First-principles data

DFT-HSE06 run on LiSrAsS3 [P21/c] finished: calculated smallest direct band-gap energy E_g,dir = 2.65 eV, calculated E_gap with SO coupling = 2.62 eV
DFT-PBEsol run on rhombohedral Sc2SiSe [R-3m, #166] finished: atomic volume = 19.8 A^3/atom
SevenNet-l3i5 (machine-learned potential) run on monoclinic Ni4Fe3V2 [C2/m, #12] finished: atomic volume = 11.5 A^3/atom
DFT-r2SCAN run on γ-zinc phosphate [P21/c, #14] finished: percent change in lattice parameter a per 1% change in volume = 0.02, percent change in lattice parameter b per 1% change in volume = 0.42, percent change in lattice parameter c per 1% change in volume = 0.25
DFT-r2SCAN run on tetragonal Sn4Au3AgLa2 [P-4m2, #115] finished: ρλ figure of merit along the worst transport axis = 29.8 ×10⁻¹⁶ Ω m²
DFT-HSE06 run on monoclinic Mg3AgCl8 [C2/m, #12] finished: calculated E_g (monolayer) = 1.45 eV
DFT-r2SCAN run on monoclinic Pt8NbTa2 [C2/m, #12] finished: electric field gradient (EFG) V_zz at tantalum nuclei = 2.86 ×10²¹ V/m², Ta quadrupolar coupling magnitude = 219 MHz, max. NQR freq. (Ta) = 45.9 MHz, electric field gradient (EFG) V_zz at niobium nuclei = -2.33 ×10²¹ V/m², η of the EFG at Nb = 0.03
DFT-r2SCAN run on monoclinic Pb2C2O4Cl2 [C2/m, #12] finished: O rms displacement from equilibrium along a, ⟨u_a²⟩^(1/2), at 298 K = 0.138 Å, r.m.s. amplitude of vibration of oxygen parallel to the b axis at 298 K = 0.112 Å, rms thermal displacement of O atoms parallel to c at 298 K = 0.112 Å, Cl rms displacement from equilibrium along a, ⟨u_a²⟩^(1/2), at 298 K = 0.139 Å, r.m.s. amplitude of vibration of chlorine parallel to the b axis at 298 K = 0.141 Å, rms thermal displacement of Cl atoms parallel to c at 298 K = 0.124 Å
DFT-r2SCAN run on CeHf3O8 [P-1], at 600 K finished: median phonon MFP for thermal transport = 5.0 nm, median heat-carrier speed = 2.4 km/s, τ_median of heat-conducting phonons = 2.1 ps
DFT-r2SCAN run on orthorhombic Hg4BaK [Imm2, #44] finished: unscreened Drude plasma frequency ħω_p = 3.10 eV, lowest of the three principal unscreened plasma energies = 2.92 eV, lowest bulk plasmon energy = 6.52 eV, solar absorptivity of the opaque material = 46 %, T_lum (film thickness 10 nm) = 34 %, spectral extent of optical hyperbolicity = 0.00 eV
r2SCAN+rVV10 and r2SCAN run on monoclinic LiSnN3H6 [P21/c, #14] finished: conduction-band Fröhlich electron–phonon coupling constant = 1.51, polaron binding energy for electrons = 94 meV, effective mass of the electron polaron = 1.3 m_e, mean energy of the longitudinal polar phonons = 61 meV
r2SCAN+rVV10 with HSE06 band edges run on SiC (110) [F-43m] deposited on CuAlTe2 (110) finished: ΔE_v (SiC relative to CuAlTe2) = -0.841 eV, ΔE_c (SiC relative to CuAlTe2) = -0.728 eV
r2SCAN+U run on CaV0.125Zr0.875O3 [Pnma, #62], configurationally random alloy finished: avg. NN spacing (V–O) = 1.98 Å, avg. NN spacing (Zr–O) = 2.10 Å
SCAN+rVV10 run on Mg2GaSn [I4/mmm], on the lattice of Mg2AlSn finished: electronic density of states near the Fermi level (within about 0.2 eV) = 0.395 states/eV per atom, mean Fermi velocity ⟨v_F⟩ = 13.22 10⁵ m/s
DFT-r2SCAN run on W2Ru3Ga [P4/mmm] finished: number of electrons in occupied 5d states per W atom = 4.7, normalized first moment of the occupied W 5d projected density of states about E_F = -3.04 eV, number of electrons in occupied 4d states per Ru atom = 7.3, normalized first moment of the occupied Ru 4d projected density of states about E_F = -2.81 eV, number of electrons in occupied 4s states per Ga atom = 1.0, normalized first moment of the occupied Ga 4s projected density of states about E_F = -7.71 eV
DFT-r2SCAN run on tetragonal Pt2Ir [I4/mmm, #139] finished: Im ε_inter at ħω = 3 eV = 13, Im ε_inter at ħω = 5 eV = 4.7